cubic Sr<sub>2</sub>ScAsO<sub>6</sub> in Fm-3m, No. 225 was studied in DFT (r2SCAN), where its static permittivity equals 22.9.
Within r2SCAN and r2SCAN+rVV10, trigonal Sr<sub>3</sub>Te<sub>2</sub>S in P-3m1, No. 164 is found to have a static permittivity of 10.6.